First-principles data

| Formula | Symmetry | System | Functional | Remark | Result | measured |
|---|---|---|---|---|---|---|
| Ba2HfRuO6 | No. 225 | - | r²SCAN | - | shear modulus 92.5 GPa; Young's modulus 236 GPa; Poisson ratio 0.28; density 7.92 g/cm³; hydrostatic bulk modulus 176 GPa; universal anisotropy index 0.10 | - |
| Ag2HgSnS2Se2 | Fmm2 | - | HISS | - | theoretical widest gap near the Fermi level 1.095 eV; theoretical gap between filled and empty levels 1.095 eV | - |
| Pb2CdO2Cl2 | No. 12 | - | r2SCAN+rVV10 | - | isochoric specific heat at 298 K 0.252 J/(g K) | - |
| InAuNiSn | P3m1 | - | HSE | - | lowest optical phonon at the zone centre (negative if imaginary) 98.66 cm⁻¹ | - |
| monoclinic AlGa3N4(010) [wurtzite (11-20)]/monoclinic InGa3N4(010) [wurtzite (11-20)] | - | - | r2SCAN+rVV10 | - | work of separation 3.97 J/m²; shortest distance across 1.93 Å; interface dipole 0.141 eV | - |
| InCuSb2 | No. 10 | same cell size and shape as InAuSb2 | r²SCAN | doubtful | mean Fermi velocity 7.333 10⁵ m/s | - |
| Ba2ZnGe2O7 | No. 113 | gap: HSE06, wavelength: 589, thickness: 500 | an independent-particle absorption spectrum (r2SCAN, shifted to HSE06's gap) | - | theoretical height of the onset of absorption above the band gap 0.16 eV; refractive index at 589 nm 1.76; birefringence at 589 nm 0.029 | refractive index = 1.752 (at 589 nm, middle principal value) |
| Rh2Ni3 | No. 71 | (001) plane strained biaxially by -0.75% | GGA-PBEsol | - | volume 11.6 Å³/atom | - |